First-principles data

Task: estimate the r²SCAN+rVV10 result for Pb<sub>3</sub>O(BO<sub>3</sub>)F (Pbcm, orthorhombic).
Answer: ρ 8.16 g cm⁻³, E<sub>hull</sub> (compound itself excluded from the hull) 4 meV/atom and cohesive energy of the solid 5.00 eV/atom

Task: estimate the r2SCAN meta-GGA result for Zr<sub>5</sub>Fe<sub>2</sub>H<sub>12</sub> (Cmmm, orthorhombic).
Answer: ρ 5.82 g cm⁻³, E<sub>hull</sub> (compound itself excluded from the hull) 36 meV/atom, cohesive energy of the solid 3.93 eV/atom and N(E<sub>F</sub>) 0.16 per eV per atom

Task: estimate the r2SCAN meta-GGA result for MnFe3B (Cmcm).
Answer: ρ 7.31 g cm⁻³, cohesive energy of the solid 4.78 eV/atom and N(E<sub>F</sub>) 0.414 per eV per atom

Task: estimate the r²SCAN+U result for RbFe<sub>2</sub>F<sub>7</sub> (Ima2, orthorhombic).
Answer: ρ 3.76 g cm⁻³ and E<sub>hull</sub> (compound itself excluded from the hull) 1 meV/atom